First-principles data

When Cs2CaMgSb2 (space group P-4m2) is calculated with r2SCAN, the heat of formation is -0.9 eV per atom.